Computed values

Compound & Space group & Theory & Result \\
\hline
Hf4SnSe6Te4 & #156 & DFT-HSE06 & D(E) averaged from about 0.4 eV below to about 0.4 eV above EF 0.084 states/eV per atom \\
ScP2Se6 & R3 & r²SCAN+rVV10 & μ_0M_s 0.050 T; spin polarization of the density of states at the Fermi level -79 % \\